## La7ThTa7SiO32 (P1)
DFT-PBEsol results
volume of the conventional unit cell: 630.2 Å³
number of formula units Z: 1

## K2Y2Zr3Pt4Sn3Te4 (I-4m2)
r2SCAN+rVV10 results
volume of the conventional unit cell (Z = 2): 960.8 Å³

## wolframite InTaO4 (P2/c)
vdW-DF3-opt1 results
volume of the conventional unit cell (Z = 2): 145.2 Å³

## TaZrSi2 (R-3m)
MACE-MPA-0 (machine-learned potential) results
volume of the conventional unit cell (hexagonal axes): 215.2 Å³
number of atoms in the cell: 12
volume per atom: 17.93 Å³

## Hg7S2Se3Te2 (R3m)
DFT-r2SCAN results
volume of the conventional unit cell (hexagonal axes, Z = 3): 1266 Å³

## In5Sn3 (P4/mmm)
DFT (LDA) results
volume of the conventional unit cell: 200.8 Å³
number of formula units Z: 1

## ZnGeN2 (P3m1)
SevenNet-l3i5 (machine-learned potential) results
volume of the conventional unit cell: 47.88 Å³
number of atoms in the cell: 4
volume per atom: 11.97 Å³

## CrNpO6 (P4_2/m)
r2SCAN+U results
volume of the conventional unit cell: 278.6 Å³
number of atoms in the cell: 16

## SnTeSe (Pmn2_1)
DFT-r2SCAN results
volume of the conventional unit cell (6 atoms): 191.3 Å³

## stannite-type CuZn2InS4
PET-MAD-S 1.6 (machine-learned potential) results
volume of the conventional unit cell: 326.4 Å³
number of atoms in the cell: 16

## PdNi (P-3m1)
DFT-PBEsol results
volume of the conventional unit cell: 50.94 Å³
number of formula units Z: 2
volume per atom: 12.74 Å³

## LiFeBr4 (I-4)
DFT-PBEsol results
volume of the conventional unit cell: 365.7 Å³
number of formula units Z: 2